DFT results

tetragonal Ag₃InGa₂Se₆ [I4̄] was studied in r²SCAN+rVV10, where its total magnetic moment per atom equals 0.00 Bohr magnetons per atom.
orthorhombic BaAg₂Ga₅ [Immm] was studied in r2SCAN, where its electronic density of states at the Fermi level N(EF) equals 0.34 per eV per atom.
monoclinic MnFeNi₂B₄ [Pm] was studied in r²SCAN, harmonic, where its ω_max (r2SCAN) equals 788 cm-1, its lowest r2SCAN vibrational frequency among modes that double the unit cell (negative for an imaginary mode) equals 122 cm-1, its r2SCAN ratio of the top to the bottom of the first phonon gap (1 if gapless) equals 1.42 and its volumetric lattice heat capacity CV/V at 298 K from r2SCAN harmonic phonons equals 3.73 MJ/(m³·K).
Within r²SCAN+D3(BJ)-ATM, LiCuSc2Se4 [I-42m] (+5.4% shear strain between [100] and [001]) (remark: without LO-TO splitting) is found to have a highest-frequency Γ mode without LO–TO splitting of 332 cm-1.
cubic Sc₂Ru₆BC [Fm3̄m] was studied in r2SCAN, where its per-atom electron population of the occupied Sc(3d) states equals 1.7, its Sc 3d-band center vs. EF (occupied states) equals -1.86 eV, its per-atom electron population of the occupied Ru(4d) states equals 7.2, its Ru 4d-band center vs. EF (occupied states) equals -2.23 eV, its per-atom electron population of the occupied B(2p) states equals 2.5 and its B 2p-band center vs. EF (occupied states) equals -3.94 eV.
Within r2SCAN, the tetragonal ZrRh₂Pt(100) surface [P4/mmm] (ZrRh-terminated, with RhPt beneath) is found to have a work function φ of 4.53 eV.
Within r2SCAN, tetragonal HgGaAlSiAs₄ [I4̄] is found to have a total magnetic moment per atom of 0.00 Bohr magnetons per atom.
tetragonal PdAuIn₂ [P4/mmm] was studied in PBEsol, where its softest optical mode frequency at q = 0 (negative if unstable) equals 59.77 cm-1, its 300 K lattice-scattering resistivity in the basal plane equals 18.20 μΩ cm, its phonon-limited resistivity along the c axis at room temperature equals 21.79 μΩ cm, its electron-phonon mass enhancement parameter λ equals 0.673 and its electron MFP at room temperature equals 6.510 nm.
N substituting for O in Ba2NiOsO6 [Fm-3m] (1 in 24) was studied in LDA (remark: doubtful: it includes the strain energy of another functional's geometry), where its substitution energy equals 2.64 eV.
Within r²SCAN+rVV10, CmHI2 [R3m] is found to have an energy separation to the next valence band of the same spin of 0.38 eV.
Zn2AsPO7 [Cm] was studied in r2SCAN, where its bulk modulus B equals 74.4 GPa.
Within r²SCAN with HSE06 band edges, the Ho_Cs defect in orthorhombic NH₄CsF₂ [Pnma] (in equilibrium with the phases into which the crystal would decompose) (remark: further charges may be stable) is found to have a midgap formation energy of -0.13 eV.
Within r²SCAN with HSE06 band edges, Ni on Zn's site in Ba2ZnGe2O7 [P-421m] is found to have a number of unpaired electrons per defect of charge +2 of 2, a number of unpaired electrons per defect of charge +1 of 3, a number of unpaired electrons per defect of charge 0 of 2 and a number of unpaired electrons per defect of charge -1 of 1.
TlGaF6 [R-3] (-1.5% biaxial strain in the (0001) plane) was studied in PBEsol (remark: doubtful), where its hole effective mass (harmonic mean over directions) equals 2.790 m0.
tetragonal CaGaBi₂ [P4/nmm] was studied in r²SCAN+rVV10, where its Vzz at the Ca nucleus equals -0.50 ×10²¹ V/m², its electric field gradient asymmetry η at the calcium nucleus equals 0.00, its modulus of the calcium nuclear quadrupole coupling e²Qq/h equals 0.490 MHz, its max. NQR freq. (Ca) equals 0.105 MHz, its Vzz at the Ga nucleus equals -3.39 ×10²¹ V/m² and its electric field gradient asymmetry η at the gallium nucleus equals 0.00.
the trigonal Zr₂O(112̄0) surface [P3̄m1] (8.2 Å film) was studied in PBEsol, where its work function φ equals 3.02 eV.